DFT (r2SCAN) run on rhombohedral MgHfZr2 (R-3m) finished: states at the Fermi level per eV per atom of its element (Hf 5d) = 0.87, states at the Fermi level per eV per atom of its element (Zr 4d) = 1.23
DFT (r2SCAN) run on cubic ScMnZn4 (F-43m) finished: states at the Fermi level per eV per atom of its element (Sc 3d) = 0.87, states at the Fermi level per eV per atom of its element (Mn 3d) = 0.75, states at the Fermi level per eV per atom of its element (Zn 3d) = 0.011
DFT (r2SCAN) run on tetragonal Sc2MnSnC (P4/mmm) finished: states at the Fermi level per eV per atom of its element (Sc 3d) = 0.28, states at the Fermi level per eV per atom of its element (Mn 3d) = 0.15, states at the Fermi level per eV per atom of its element (Sn 5s) = 0.007, states at the Fermi level per eV per atom of its element (Sn 5p) = 0.086, states at the Fermi level per eV per atom of its element (C 2p) = 0.033
DFT (r2SCAN) run on Sr4Zn2In (R-3m) finished: states at the Fermi level per eV per atom of its element (Sr 4d) = 0.92, states at the Fermi level per eV per atom of its element (Zn 3d) = 0.004, states at the Fermi level per eV per atom of its element (In 5s) = 0.073, states at the Fermi level per eV per atom of its element (In 5p) = 0.27
DFT (r2SCAN) run on orthorhombic Y3Mg11 (Immm) finished: states at the Fermi level per eV per atom of its element (Y 4d) = 1.62
DFT (r2SCAN) run on orthorhombic La3NiRu (Pmmn) finished: states at the Fermi level per eV per atom of its element (La 5d) = 0.82, states at the Fermi level per eV per atom of its element (La 4f) = 0.078, states at the Fermi level per eV per atom of its element (Ni 3d) = 0.30, states at the Fermi level per eV per atom of its element (Ru 4d) = 0.53
DFT (r2SCAN) run on Fe4GaSb12 (Im-3) finished: states at the Fermi level per eV per atom of its element (Fe 3d) = 0.45, states at the Fermi level per eV per atom of its element (Ga 4s) = 0.038, states at the Fermi level per eV per atom of its element (Ga 4p) = 0.30, states at the Fermi level per eV per atom of its element (Sb 5s) = 0.020, states at the Fermi level per eV per atom of its element (Sb 5p) = 0.13
DFT (r2SCAN) run on tetragonal NbNi12Sn3 (P4/mmm) finished: states at the Fermi level per eV per atom of its element (Nb 4d) = 0.15, states at the Fermi level per eV per atom of its element (Ni 3d) = 0.23, states at the Fermi level per eV per atom of its element (Sn 5s) = 0.003, states at the Fermi level per eV per atom of its element (Sn 5p) = 0.19
DFT (r2SCAN) run on tetragonal Ba2Ag3GaAl4 (P-4m2) finished: states at the Fermi level per eV per atom of its element (Ba 5d) = 0.71, states at the Fermi level per eV per atom of its element (Ag 4d) = 0.068, states at the Fermi level per eV per atom of its element (Ga 4s) = 0.047, states at the Fermi level per eV per atom of its element (Ga 4p) = 0.29, states at the Fermi level per eV per atom of its element (Al 3p) = 0.68
DFT (r2SCAN) run on orthorhombic V12CoAl3 (Pmmm) finished: states at the Fermi level per eV per atom of its element (V 3d) = 1.30, states at the Fermi level per eV per atom of its element (Co 3d) = 0.47, states at the Fermi level per eV per atom of its element (Al 3p) = 0.23
DFT (r2SCAN) run on CaPtIn3 (Pnma) finished: states at the Fermi level per eV per atom of its element (Ca 3d) = 0.23, states at the Fermi level per eV per atom of its element (Pt 5d) = 0.14, states at the Fermi level per eV per atom of its element (In 5s) = 0.038, states at the Fermi level per eV per atom of its element (In 5p) = 0.24
DFT (r2SCAN) run on monoclinic FeCoP4 (P2/m) finished: states at the Fermi level per eV per atom of its element (Fe 3d) = 0.30, states at the Fermi level per eV per atom of its element (Co 3d) = 0.13, states at the Fermi level per eV per atom of its element (P 3p) = 0.071
DFT (r2SCAN) run on Pd7As (Fm-3m) finished: states at the Fermi level per eV per atom of its element (Pd 4d) = 1.32, states at the Fermi level per eV per atom of its element (As 4s) = 0.064, states at the Fermi level per eV per atom of its element (As 4p) = 0.45
DFT (r2SCAN) run on monoclinic Ba8InGa2 (C2/m) finished: states at the Fermi level per eV per atom of its element (Ba 5d) = 0.44, states at the Fermi level per eV per atom of its element (In 5s) = 0.023, states at the Fermi level per eV per atom of its element (In 5p) = 0.50, states at the Fermi level per eV per atom of its element (Ga 4s) = 0.019, states at the Fermi level per eV per atom of its element (Ga 4p) = 0.46
DFT (r2SCAN) run on rhombohedral InTi4S8 (R-3m) finished: states at the Fermi level per eV per atom of its element (In 5s) = 0.057, states at the Fermi level per eV per atom of its element (In 5p) = 0.039, states at the Fermi level per eV per atom of its element (Ti 3d) = 0.83, states at the Fermi level per eV per atom of its element (S 3p) = 0.073
r2SCAN+rVV10 run on monoclinic PdCrSe4 (C2/m) finished: states at the Fermi level per eV per atom of its element (Pd 4d) = 0.12, states at the Fermi level per eV per atom of its element (Cr 3d) = 0.32, states at the Fermi level per eV per atom of its element (Se 4p) = 0.46